Calculated properties

Ca$_{2}$MnO$_{3}$ (calcium manganese oxide) (P$\bar{3}$m1, #164), u: 6.5, double counting: following, kelvin: 600; PBEsol+DMFT at 600 K with U = 6.5 eV; share of the density of states projected onto magnetic ions at the poorer gap edge in dynamical mean-field theory (0 if there is no gap or a wide band sets it) 16 %
Co-Ni-Pt compound Co$_{3}$Ni$_{3}$Pt$_{2}$ (R$\bar{3}$m, #166), double counting: fixed, kelvin: 600; PBEsol+DMFT at 600 K with a fixed double counting; share of the density of states projected onto magnetic ions at the poorer gap edge in dynamical mean-field theory (0 if there is no gap or a wide band sets it) 0.0 %